Computed values

Q: What does PBE give for Ga4S3Te3 in Immm?
A: The cell volume V is 457.9 Å³ and the number of formula units Z is 2.